{"formula": "MgBeSi2AsP3", "sg": "P1, #1", "xc": "optB86b-vdW", "electron effective mass m* [m0]": 0.40}
{"formula": "Bi6Cr2O15", "sg": "Ccc2", "xc": "r2SCAN", "electron effective mass m* [m0]": 4.90}